Calculated properties

According to r2SCAN with HSE06 band edges, the point defect C_N in ZnGa3ON3 (space group P1) (site 1a at 0.49 0.5 0.19) has a spectral width of the emission at T = 300 K (e⁻ capture, initial q = 0) of 0.33 eV.
At the r²SCAN level, La2Rh3AgGe4 (space group P-4m2) shows a La 5d orbital occupancy per atom of 2.1, an occupied La 5d band center relative to the Fermi level of -2.52 eV, a La 4f orbital occupancy per atom of 0.2, an occupied La 4f band center relative to the Fermi level of -1.79 eV, a Rh 4d orbital occupancy per atom of 8.4 and an occupied Rh 4d band center relative to the Fermi level of -2.54 eV.
At the HSEsol level, YPSe4 (space group P-1) (at 1 GPa) shows a theoretical lowest direct bandgap of 2.028 eV.
According to r2SCAN shifted to the HSE06 gap, Li3La2NpS6 (space group C2/m) has a theoretical absorption threshold measured from the band-gap energy of 0.13 eV, a direct-transition absorption onset at α = 10 × 10⁴ cm⁻¹ of 2.63 eV, a direct optical absorption coefficient α at λ = 589 nm of 1.2 per μm and an ideal solar conversion efficiency of a 0.5 micron thick PV cell without phonon-assisted absorption of 19.6 %.
At the HSE06 level, the point defect N_O in ScO2 (space group C2/m) (site 4i at 0.4 0 0.55) shows an E(+1/0) - E_VBM of 2.01 eV, an E_CBM - E(+1/0) of 3.31 eV, an E(0/−1) - E_VBM of 2.59 eV and an E_CBM - E(0/−1) of 2.73 eV.
According to r²SCAN, Ca2AgAl (space group P2_1/m) has a real part of the dielectric function at 633 nm of -10 and an absorptive part ε2 of the complex permittivity for 633 nm light of 9.6.
At the PBEsol level, Mn3Co4Ge (space group I4/mmm) shows an elastic stiffness constant C13 of 184.1 GPa, an elastic stiffness constant C33 of 317.0 GPa, an elastic stiffness constant C44 of 152.5 GPa, a largest atomic spin magnetic moment of 2.901 μ_B, a Poisson's ratio from the Hill-averaged bulk and shear moduli of 0.293 and a polycrystalline P-wave velocity of 6.542 km s⁻¹.
At the r²SCAN level, Nb2Co3Pt4 (space group C2/m) shows a formation energy per atom of -0.45 eV atom⁻¹.
According to PBEsol, CaLa2In (space group P4/mmm) has a density of 5.531 g/cm^3, an average nearest-neighbor distance of 3.372 angstrom, a length of lattice vector a of 4.180 angstrom, a unit cell dimension c of 7.434 angstrom and an avg. NN distance at the In site (8 neighbors) of 3.372 angstrom.
According to r2SCAN+rVV10, Mg3HgSe4 (space group P-43m) has a density of 4.58 g/cm^3, a decomposition energy ΔEd (compound minus competing phases) of 31 meV per atom and a cohesive energy of the solid of 3.26 eV atom⁻¹.
At the r²SCAN level, ScPt2Zn (space group Pmmn) shows a CIE L* of 80, an a* value of 2, a b* coordinate in CIELAB colour space of 9 and a C* (CIELAB color) of 10.
According to r²SCAN, Mn4SiAsP2 (space group Pmm2) has an elastic stiffness constant C44 of 94.8 GPa, an elastic stiffness constant C55 of 52.4 GPa and an elastic stiffness constant C66 of 99.4 GPa.
At the PBEsol level, ordered CaZn2STe0.5Se1.5 (space group C2) shows a lowest optical phonon frequency at Γ (imaginary shown as negative) of 46.11 1/cm.
At the r²SCAN level, Y6Se5S (space group C2/m) shows an Y 4d orbital occupancy per atom of 2.2, a Se 4p orbital occupancy per atom of 4.6, an occupied Se 4p band center relative to the Fermi level of -5.07 eV, a S 3p orbital occupancy per atom of 4.4 and an occupied S 3p band center relative to the Fermi level of -5.84 eV.
At the r2SCAN+rVV10 level, PaPo2 (space group Immm) shows an absolute local spin moment on Pa including SOC of 1.10 μ_B.
At the r²SCAN level, Cs2K2Ge4Ta2O15 (space group C2) shows a bulk elastic modulus of 49 GPa.
At the r²SCAN level, TiMnSi4 (space group P2) shows a volume of 12.9 Å³/atom.
According to r²SCAN, ZrMo2O8 (space group C2/c) (at 600 K) has a median phonon mean free path for heat conduction of 1.5 nm, a median speed of heat-carrying phonons of 2.5 km s⁻¹ and a median lifetime of heat-carrying phonons of 0.70 ps.
According to r²SCAN, Nb12Sn3Sb (space group Pmmm) has a partial DOS of Nb 4d states at EF per eV and Nb atom of 1.63, a partial DOS of Sn 5s states at EF per eV and Sn atom of 0.037, a partial DOS of Sn 5p states at EF per eV and Sn atom of 0.35, a partial DOS of Sb 5s states at EF per eV and Sb atom of 0.033 and a partial DOS of Sb 5p states at EF per eV and Sb atom of 0.19.
According to r2SCAN+rVV10, NaAgBiCl5 (space group C2/c) has a convex hull distance ΔE_hull of 54 meV per atom, a cohesive energy of the solid of 2.94 eV atom⁻¹, a density of 3.91 g/cm^3 and a spin-orbit-corrected formation energy per atom of -1.212 eV atom⁻¹.
According to PET-MAD-S 1.6 (machine-learned potential), the Cs3K2AuAs2 (11-20) surface (space group R-3m) (6.0 Å film) has a specific surface energy of 0.23 J/m^2.
At the PET-OMat-S (machine-learned potential) level, Al2CTe (space group I-42d) shows a lowest optical phonon frequency at Γ (imaginary shown as negative) of 116.6 1/cm, a directionally averaged lattice thermal conductivity κL at 300 K of 16.06 W m⁻¹ K⁻¹, a phonon thermal conductivity κph in the plane normal to c at 300 K of 15.92 W m⁻¹ K⁻¹, a c-axis κ_lat at 300 K of 16.35 W m⁻¹ K⁻¹ and a κl,avg (300 K, no isotope scattering) of 17.03 W m⁻¹ K⁻¹.
According to r2SCAN + SOC, Y2MoO6 (space group C2/c) has a SOC-induced valence-band spin splitting of 0.00 meV, a valence-band spin-splitting strength αv of 0.00 eV Å, a spin-splitting energy ΔE (CB) of 0.00 meV and a conduction-band spin-splitting coefficient α of 0.00 eV Å.
According to PBEsol, the PBr5 (010) surface (space group Pbcm) (8.8 Å film) has a theoretical lowest direct bandgap of 1.992 eV.
According to r2SCAN+rVV10, non-crystalline Al-Zr-O-N (cation ratio Al:Zr = 58:42, N/(N+O) = 0.47) (remark: a learned potential made the glass) has a mean Born effective charge of aluminum of 2.81 e, a mean Born effective charge of nitrogen of -2.86 e, a mean Born effective charge of oxygen of -2.39 e and a mean Born effective charge of zirconium of 4.71 e.
At the AM05 level, Hf2Se (space group P6_3/mmc) shows a DOS near EF (about ±0.2 eV) of 0.402 states/eV per atom.
At the r2SCAN+rVV10 shifted to the HSE06 gap level, Cs2HBr (space group R3m) shows a static index of refraction (electronic only) of 1.66, an ε∞ of 2.77, a real part of the complex refractive index at 589 nm of 1.70, a long-wavelength birefringence of 0.015, a birefringence at 589 nm of 0.018 and an Abbe coefficient of 26.
According to r²SCAN, LuAg4 (space group I4/m) has an absorptive part of the interband relative permittivity at 3 eV of 10 and an absorptive part of the interband relative permittivity at 5 eV of 4.4.
At the r2SCAN with HSE06 band edges level, N on O's site in KErO2 (space group R-3m) (remark: 4f levels left out) shows an E(+2/+1) - E_VBM of 0.68 eV, an E_CBM - E(+2/+1) of 4.96 eV, an E(+1/0) - E_VBM of 1.36 eV and an E_CBM - E(+1/0) of 4.28 eV.
At the HSE06 level, MgH4C4O6 (space group C2/c) shows a theoretical E_gap of 6.04 eV.
According to r²SCAN, Mn3Co3Ga2 (space group Pmmm) has a Drude plasma energy ħΩ_p of 3.95 eV, a root-mean-square Fermi velocity of 3.68 ×10⁵ m/s, a product of electrical resistivity ρ and carrier mean free path λ of 14.3 ×10⁻¹⁶ Ω m², a lowest Drude plasma frequency of 3.79 eV, a largest principal plasma frequency of 4.20 eV and a ρλ product along the best axis of 13.2 ×10⁻¹⁶ Ω m².
At the HISS level, a (100)-oriented film of ordered Hf0.5Zr0.5TaSi (about 8 Å thick, with Mo for the outermost Ta) (remark: doubtful) shows a vacuum work function of 4.23 eV.